Simulation summary

## SeSn3Zr5 (P63/mcm, hexagonal)
r²SCAN results
bulk modulus: 117 GPa

## MoRh8 (I4/mmm)
MACE-MPA-0 (machine-learned potential) results
bulk modulus: 276 GPa